DFT results

Cs3BaMg2Br9 in P-3m1, #164 / r²SCAN+rVV10 / VB1–VB2 splitting: 0.00 eV
HfOs2 Laves phase / r2SCAN / formation energy: -0.4 eV per atom
TiRuRhZn in P4mm / PET-MAD-S 1.6 (machine-learned potential) / lowest optical phonon frequency at Γ (imaginary shown as negative): 125.7 1/cm
Cs2Sr2Ta3O10 in I4/mmm, #139 / r²SCAN+rVV10 / ρ_calc: 7.43 g cm⁻³ / formation energy with respect to competing phases: 2 meV per atom / cohesive energy (E_coh): 6.56 eV per atom / DOS at E_F: 0.14 per eV per atom
interface of GaN with Al0.1875Ga0.8125N, coherently strained to (0001)-oriented Al0.1875Ga0.8125N / HSE06 + spin-orbit coupling (remark: this method failed a lab check: barrier for holes) / valence band offset E_v(GaN) − E_v(Al0.1875Ga0.8125N): 0.145 eV
CaFe3O(PO4)3 in P21/m / r²SCAN+U / net spin moment: 0.2 μB/atom
Sr2Co3O5 in Immm, #71 / LDA / net spin moment: 0.7 μB/atom
AgCu3S2 in Ibam, #72 / r2SCAN / electron effective mass along [001]: 0.17 mₑ / electron effective mass along the a axis: 0.21 mₑ / effective electron mass in the b direction: 0.73 mₑ